Computed values

Calculations on CuLi5O2Te [#123] with PET-MAD-S 1.6 (machine-learned potential) yield a bulk modulus K of 46 GPa. With DFT-r2SCAN, we obtain for LiGe3SbTe5 [#8] (temperature: 300) a lattice thermal conductivity along the most conductive direction at 300 K (BTE, r2SCAN) of 1.01 W m⁻¹ K⁻¹, a lattice contribution to the thermal conductivity at 300 K (directional average, single isotope per element, r2SCAN + BTE) of 0.74 W m⁻¹ K⁻¹, a Γ_4ph/Γ_total of heat-carrying phonons at 300 K (r2SCAN, BTE) of 16.7 %, a phonon MFP at 50% of cumulative κL at 300 K from the Boltzmann transport equation with r2SCAN of 7.9 nm, an aa component of the lattice thermal conductivity tensor at 300 K (BTE with r2SCAN force constants) of 0.43 W m⁻¹ K⁻¹ and a BTE-calculated b-direction phonon thermal conductivity κph at 300 K in r2SCAN of 1.01 W m⁻¹ K⁻¹.